When holes in C6H6KNaO7 (P-1) is calculated with r2SCAN + SOC, the max. power factor/τ (T = 300 K) is 17 ×10¹⁰ W/(m K² s).
We ran HSE06 + SOC on holes in ordered In1.5Ga0.5O3 (Ia-3) and found that its max. power factor/τ (T = 300 K) is 18 ×10¹⁰ W/(m K² s), its max. power factor/τ (T = 600 K) is 20 ×10¹⁰ W/(m K² s) and its max. power factor/τ (T = 900 K) is 19 ×10¹⁰ W/(m K² s).
We ran HSE06 + SOC on electrons in GaZr2(PO4)3 (R-3c) (remark: The electrons are so heavy that they may hop rather than move in bands, which the calculation assumes) and found that its max. power factor/τ (T = 300 K) is 7.7 ×10¹⁰ W/(m K² s), its max. power factor/τ (T = 600 K) is 8.1 ×10¹⁰ W/(m K² s) and its max. power factor/τ (T = 900 K) is 8.7 ×10¹⁰ W/(m K² s).
We ran r2SCAN + SOC on electrons in anti-Ruddlesden-Popper OSb2Sr4 and found that its peak thermoelectric power factor per relaxation time at 600 K for a thermopower magnitude of 100 μV/K or more is 7.0 ×10¹⁰ W/(m K² s) and its peak thermoelectric power factor per relaxation time at 900 K for a thermopower magnitude of 100 μV/K or more is 14 ×10¹⁰ W/(m K² s).